DFT results

Ni3OF5 (P1) / r2SCAN+U / energy above the convex hull: 68 meV per atom / density: 4.81 g/cm3
infinite-layer SrFeO2 (P4/mmm) / r2SCAN+U / energy above the convex hull: 26 meV per atom / density: 5.25 g/cm3
K3LaY2Te6 (C2/m) / r2SCAN+rVV10 / energy above the convex hull: 4 meV per atom / cohesive energy: 4.25 eV per atom / density: 4.60 g/cm3 / SOC-corrected formation energy: -1.680 eV per atom
lanthanum manganese oxide LaMnO$_4$ (P2$_1$/c, no. 14) / r2SCAN+U / energy above the convex hull: 61 meV per atom / density: 5.21 g/cm3